{"compound": "barium magnesium silicide BaMg6Si2", "space_group": "P4/mmm", "method": "r2SCAN", "states at the Fermi level [per eV per atom]": 0.29}
{"compound": "intermetallic FeCoNiAl", "space_group": "F-43m", "method": "r2SCAN", "states at the Fermi level [per eV per atom]": 0.46}
{"compound": "europium rhenium oxide Eu4Re6O19", "space_group": "I23", "method": "r2SCAN", "states at the Fermi level [per eV per atom]": 0.79}
{"compound": "lanthanum scandium silicide La2Sc3Si4", "space_group": "P2_1/c", "method": "r2SCAN", "states at the Fermi level [per eV per atom]": 0.82}
{"compound": "barium iridium arsenide BaIrAs", "space_group": "P2_13", "method": "r2SCAN+rVV10", "states at the Fermi level [per eV per atom]": 0.26}
{"compound": "intermetallic Sr2AuIn2", "space_group": "C2/m", "method": "r2SCAN", "states at the Fermi level [per eV per atom]": 0.61}
{"compound": "rhodium palladium silicide RhPd3Si4", "space_group": "Pm", "method": "r2SCAN", "states at the Fermi level [per eV per atom]": 0.22}
{"compound": "intermetallic MnFe2Sn3", "space_group": "Cmmm", "method": "r2SCAN", "states at the Fermi level [per eV per atom]": 0.62}
{"compound": "GaGeTe3", "space_group": "Cmc2_1", "method": "r2SCAN+rVV10", "states at the Fermi level [per eV per atom]": 0.46}
{"compound": "intermetallic EuThPd2", "space_group": "P2_1/m", "method": "r2SCAN", "states at the Fermi level [per eV per atom]": 0.77}
{"compound": "intermetallic FePt2Cu", "space_group": "R-3m", "method": "r2SCAN", "states at the Fermi level [per eV per atom]": 0.56}
{"compound": "BaFe2AsP", "space_group": "I4mm", "method": "r2SCAN", "states at the Fermi level [per eV per atom]": 0.10}
{"compound": "intermetallic AuSn2", "space_group": "R-3m", "method": "r2SCAN", "states at the Fermi level [per eV per atom]": 0.42}
{"compound": "intermetallic LaAgAuAl2", "space_group": "I-4m2", "method": "r2SCAN", "states at the Fermi level [per eV per atom]": 0.53}
{"compound": "scandium iridium silicide ScIrSi3", "space_group": "I4mm", "method": "r2SCAN", "states at the Fermi level [per eV per atom]": 0.27}
{"compound": "intermetallic CaYAg6", "space_group": "Pm-3", "method": "r2SCAN", "states at the Fermi level [per eV per atom]": 0.59}
{"compound": "erbium manganese carbide Er10Mn13C18", "space_group": "I-43m", "method": "r2SCAN", "states at the Fermi level [per eV per atom]": 0.14}
{"compound": "Ca2AuGe", "space_group": "P4/mmm", "method": "r2SCAN", "states at the Fermi level [per eV per atom]": 0.37}
{"compound": "cubic Laves phase ScCo2", "method": "r2SCAN", "states at the Fermi level [per eV per atom]": 0.98}
{"compound": "YScTe2", "space_group": "P-3m1", "method": "r2SCAN+rVV10", "states at the Fermi level [per eV per atom]": 0.64}
{"compound": "DyCo6Ge6", "space_group": "P6/mmm", "method": "r2SCAN", "states at the Fermi level [per eV per atom]": 0.23}
{"compound": "intermetallic LaMg2Al10", "space_group": "Fmmm", "method": "r2SCAN", "states at the Fermi level [per eV per atom]": 0.44}
{"compound": "intermetallic Nb2MoRh9", "space_group": "P4/mmm", "method": "r2SCAN", "states at the Fermi level [per eV per atom]": 0.54}
{"compound": "intermetallic Sc2FeRh", "space_group": "P4/mmm", "method": "r2SCAN", "states at the Fermi level [per eV per atom]": 0.85}